Simulation summary

Task: estimate the PBEsol result for Zr3Ti2NbSn2Pb in Amm2.
Answer: unit cell volume 372.1 Å³ and number of atoms in the cell 18

Q: What does PBEsol give for SnPb3C2Ge2 in Pmm2?
A: The unit cell volume (Z = 1) is 191.2 Å³ and the volume per atom is 23.90 Å³.